Calculated properties

* I4/m XeIF7(112) on Pm-3m BaSnO3(110): r2SCAN+rVV10 with HSE06 band edges valence offset (film less substrate) -1.16 eV, conduction offset (film less substrate) 0.952 eV
* AlSe (P63/mmc): HSE06 hybrid DFT computed least direct gap 2.81 eV